{"compound": "IK", "space_group": "Fm-3m", "method": "DFT-PBE", "cell volume V (Z = 4) [Å³]": 370.5, "volume per atom [Å³]": 46.31}
{"compound": "Pb2Se5Sn4Te", "space_group": "P3m1", "method": "DFT-r2SCAN", "unit cell volume [Å³]": 348.8, "number of formula units Z": 1}